First-principles data

MACE-MPA-0 (machine-learned potential) gives tetragonal lead titanate (remark: doubtful: it relaxed to a cell whose proportions differ from the given one's by over 8%) a volume of the conventional unit cell of 72.17 Å³ and a number of atoms in the cell of 5.
GGA-PBEsol predicts that rutile manganese(II) fluoride has a volume of the conventional unit cell of 77.10 Å³ and a number of formula units Z of 2.
GGA-PBEsol gives CuCoHfSi2 in I-4m2 a volume of the conventional unit cell of 134.0 Å³ and a number of atoms in the cell of 10.
r²SCAN gives Ni2Si (dinickel silicide) in Cmcm a volume of the conventional unit cell (12 atoms) of 127.4 Å³.
r²SCAN predicts that Th2MgO4Se in P4/mmm has a volume of the conventional unit cell of 134.5 Å³ and a number of formula units Z of 1.
r²SCAN gives Pd2Ni2V3As4 in Pm a volume of the conventional unit cell of 167.3 Å³, a number of atoms in the cell of 11 and a volume per atom of 15.21 Å³.
PET-OMAD-S (machine-learned potential) predicts that Pt5Rh3Ag in Fmm2 has a volume of the conventional unit cell (Z = 4) of 526.5 Å³.
r²SCAN gives LiNaSe in P4/nmm a volume of the conventional unit cell of 119.6 Å³ and a number of atoms in the cell of 6.
GGA-PBEsol gives ZrSi2GeO8 in P-1 a volume of the conventional unit cell of 112.3 Å³ and a number of formula units Z of 1.
DFT-LDA predicts that AlZn2CuSe4 in I-42m has a volume of the conventional unit cell of 341.5 Å³ and a number of formula units Z of 2.
GGA-PBEsol predicts that BiInAg in Imm2 has a volume of the conventional unit cell (6 atoms) of 144.5 Å³ and a volume per atom of 24.09 Å³.
GGA-PBE predicts that HfZr2N3 in Immm has a volume of the conventional unit cell of 143.9 Å³ and a number of atoms in the cell of 12.
PET-OMat-S (machine-learned potential) gives K4Br3Cl in Im-3m a volume of the conventional unit cell of 510.2 Å³ and a number of formula units Z of 2.
r²SCAN predicts that Au2InSb3 in Imm2 has a volume of the conventional unit cell of 336.7 Å³ and a number of atoms in the cell of 12.
r²SCAN predicts that Al3CuMo2 in P63/mmc has a volume of the conventional unit cell (12 atoms) of 167.8 Å³.
GFN1-xTB (tight binding) gives B4AlP3As2 in R3m a volume of the conventional unit cell (hexagonal axes, 30 atoms) of 424.2 Å³.
HSE06+D3 predicts that ScBrI2 in C2/m has a volume of the conventional unit cell of 583.8 Å³ and a number of formula units Z of 4.
GGA-PBEsol gives CaSrPI in P4/mmm a volume of the conventional unit cell (Z = 1) of 120.0 Å³.
r²SCAN predicts that Li2SbAsO6 in R3 has a volume of the conventional unit cell (hexagonal axes, Z = 3) of 310.2 Å³.
r2SCAN+U predicts that Mo3Cu2O12 in R-3c has a volume of the conventional unit cell (hexagonal axes) of 1701 Å³ and a number of formula units Z of 6.
HSE predicts that FeUS3 in Cmcm (remark: doubtful: it relaxed to a cell whose proportions differ from the given one's by over 8%) has a volume of the conventional unit cell of 390.8 Å³ and a number of formula units Z of 4.
MS2 predicts that LiRhGa2 in Fm-3m has a volume of the conventional unit cell of 216.4 Å³, a number of atoms in the cell of 16 and a volume per atom of 13.52 Å³.
PBEsol+D3(BJ) predicts that Zn5Se4Te in I-4m2 has a volume of the conventional unit cell of 454.5 Å³, a number of formula units Z of 2 and a volume per atom of 22.73 Å³.
HSE gives RbLiSO4 in F-43m a volume of the conventional unit cell (28 atoms) of 457.0 Å³.
vdW-DF-cx predicts that Zr2SrBaO6 in Imm2 has a volume of the conventional unit cell of 287.5 Å³, a number of formula units Z of 2 and a volume per atom of 14.38 Å³.
r²SCAN predicts that RuBaGe in Cmcm has a volume of the conventional unit cell of 373.1 Å³ and a number of atoms in the cell of 12.
DFT-LDA predicts that ordered Zr0.5Ti0.5O2 in P21 has a volume of the conventional unit cell of 123.0 Å³, a number of atoms in the cell of 12 and a volume per atom of 10.25 Å³.
PET-MAD-S 1.6 (machine-learned potential) gives Pb3HfTi2S9 in Cmmm a volume of the conventional unit cell (Z = 2) of 691.9 Å³.
r2SCAN+U gives Mn3(SeO3)3·H2O in P-1 a volume of the conventional unit cell of 510.8 Å³, a number of atoms in the cell of 36 and a volume per atom of 14.19 Å³.
PET-MAD-S 1.6 (machine-learned potential) gives TiVGe2Si2 in C2 a volume of the conventional unit cell (Z = 2) of 169.0 Å³.
GGA-PBEsol predicts that InGaScAlO6 in R3 has a volume of the conventional unit cell (hexagonal axes, Z = 3) of 318.1 Å³.
r2SCAN+rVV10 gives Cs2HfF6 (cesium hexafluorohafnate) in P-3m1 a volume of the conventional unit cell of 169.1 Å³ and a number of formula units Z of 1.